Computed values

SnHfO$_4$ (space group Cmmm, #65) by r2SCAN meta-GGA => depth of the in-gap state of the self-trapped hole 1.39 eV, STH binding energy 0.293 eV